DFT results

Q: What does HSE06 give for the $\mathrm{Na_{Zn}}$-$\mathrm{Mg_{Zn}}$ complex in zinc(II) oxide (remark: shallow levels aren't counted)?
A: The most negative thermodynamically stable charge state is -1 e.

Task: estimate the HSE06 result for the $\mathrm{S_{O}}$-$\mathrm{In_{Hf}}$ complex in monoclinic hafnium dioxide [P2$_1$/c, #14] (remark: a level of In_Hf–S_O may be missing; shallow levels aren't counted).
Answer: most negative thermodynamically stable charge state -1 e

Q: What does HSE06 give for the $\mathrm{N_{O}}$-$\mathrm{La_{Zr}}$ complex in zirconium orthosilicate [I4$_1$/amd, #141] (remark: shallow levels aren't counted)?
A: The most negative thermodynamically stable charge state is -2 e.

Task: estimate the HSE06 result for the $\mathrm{N_{O}}$-$\mathrm{C_{O}}$ complex in α-quartz silicon dioxide (remark: C_O–N_O(-3) may not be converged; shallow levels aren't counted).
Answer: most negative thermodynamically stable charge state -3 e